First-principles data

At the PET-MAD-S 1.6 (machine-learned potential) level, zirconium titanate (ZrTiO₄) (Cmmm) shows a cell volume (12 atoms) of 139.4 Å³.

At the r2SCAN level, Mn₁₂Ge₅ (R32) shows a cell volume (hexagonal axes) of 751.2 Å³ and a number of formula units Z of 3.

According to r2SCAN, caesium tetrafluoroaluminate (CsAlF₄) (P4/mmm) has a cell volume (Z = 1) of 89.88 Å³.

According to SevenNet-0 (machine-learned potential), SrCuOS (Pmmm) has a cell volume of 70.72 Å³, a number of formula units Z of 1 and a volume per atom of 17.68 Å³.